Computed values

Compound & Space group & Method & Result \\
\hline
HfNiC2 & P4/nmm & PET-OMat-S (machine-learned potential) & cell volume (8 atoms) 80.80 Å³ \\
Heusler MnCu2In & - & LDA & cell volume 220.3 Å³; number of formula units Z 4 \\
Zn4SnSiO8 & #216 & LAK & cell volume 612.2 Å³; number of formula units Z 4 \\
NbRuIrCo & #47 & vdW-DF3-opt2 & cell volume 55.00 Å³; number of formula units Z 1; volume per atom 13.75 Å³ \\
Hf2Ir2BiSb & #115 & LDA & cell volume 124.5 Å³; number of atoms in the cell 6 \\
Na2In2GeS6 & #9 & RPBE & cell volume (44 atoms) 1249 Å³; volume per atom 28.38 Å³ \\
CuAl2BiSe2 & #119 & PBEsol & cell volume (12 atoms) 294.9 Å³; volume per atom 24.57 Å³ \\
La5Sn3 & #193 & PBE & cell volume 552.4 Å³; number of atoms in the cell 16; volume per atom 34.53 Å³ \\
Cs3La2ScS6 & #8 & PBEsol & cell volume (24 atoms) 702.8 Å³; volume per atom 29.28 Å³ \\
Ag2Ni3As & #166 & optB88-vdW & cell volume (hexagonal axes) 250.5 Å³; number of atoms in the cell 18; volume per atom 13.91 Å³ \\
Li2BaBiP & #107 & PBEsol & cell volume 236.7 Å³; number of formula units Z 2 \\
KBO2 & #166 & HSE06 & cell volume (hexagonal axes) 234.4 Å³; number of atoms in the cell 12; volume per atom 19.53 Å³ \\
InGaAsSb & P3m1 & PET-OMat-S (machine-learned potential) & cell volume (4 atoms) 120.8 Å³ \\
TiSn2TaSe3S5 & #6 & r2SCAN+D3(BJ) & cell volume (Z = 1) 275.4 Å³ \\
Na3WO3F3 & #146 & r2SCAN & cell volume (hexagonal axes, Z = 3) 395.4 Å³; volume per atom 13.18 Å³ \\
NiGeS & #61 & r2SCAN+rVV10 & cell volume 354.7 Å³; number of formula units Z 8; volume per atom 14.78 Å³ \\